Calculated properties

MgVO₃ in Cmcm, orthorhombic, point defect Sb_{V}, sublattice concentration 1/6 / HISS / calculated E_gap (HOMO-LUMO): 1.681 eV / total spin magnetic moment of the cell: 4 Bohr magnetons / highest spin magnetic moment among all atomic sites: 0.788 Bohr magnetons
indium nitride / DFT (PBEsol) / calculated E_gap (HOMO-LUMO): 0.000 eV